First-principles data

CaCuAg (space group P-6m2) by DFT-r2SCAN => hull distance 88 meV atom⁻¹, cohesive energy of the solid 3.09 eV atom⁻¹, DOS at E_F 0.37 per eV per atom, unrenormalised electronic heat capacity coefficient 2.64 mJ/(mol K²), crystallographic density D_x 5.47 g/cm^3
TaVO5 (space group P21/c), element: V by r²SCAN+U, harmonic, at constant volume => phonon heat capacity at 298 K in the harmonic approximation (r2SCAN+U) 129.5 J/(mol K)
Co2VSi2 (space group I4/mmm) by PBEsol+DMFT => linear specific heat coefficient γ 13.280 mJ/(mol K²)
PbCl3 (space group Pmmn) by r²SCAN+rVV10 => hull distance 108 meV atom⁻¹, cohesive energy of the solid 2.80 eV atom⁻¹, DOS at E_F 0.11 per eV per atom, unrenormalised electronic heat capacity coefficient 1.08 mJ/(mol K²), crystallographic density D_x 4.84 g/cm^3, formation energy with SOC -0.959 eV atom⁻¹
Ti3Te (space group Pm-3n) by DFT-PBEsol => min. optical phonon freq. at Γ (imag. as negative) 103.5 1/cm, mean linear expansion coefficient α at 300 K 10.71 ppm/K, Grüneisen constant γ at 300 K 1.723, C_p(300 K) 99.36 J/(mol K), standard entropy at 298.15 K 130.32 J/(mol K)
PdBr4 (space group I41md) by PBEsol+DMFT => linear specific heat coefficient γ 10.875 mJ/(mol K²)
Cs2Cu2IrO6 (space group R-3m) by DFT-r2SCAN => hull distance 76 meV atom⁻¹, cohesive energy of the solid 4.04 eV atom⁻¹, DOS at E_F 0.38 per eV per atom, unrenormalised electronic heat capacity coefficient 10.0 mJ/(mol K²), crystallographic density D_x 6.24 g/cm^3, formation energy with SOC -1.023 eV atom⁻¹
Ca5Ge3O11 (space group P-1) by DFT-r2SCAN => S_vib at 50 K 23 J/(mol K), S_vib at 100 K 93 J/(mol K), S_vib at 200 K 251 J/(mol K), S_vib at 298 K 384 J/(mol K), S_vib at 600 K 667 J/(mol K), S_vib at 1000 K 897 J/(mol K)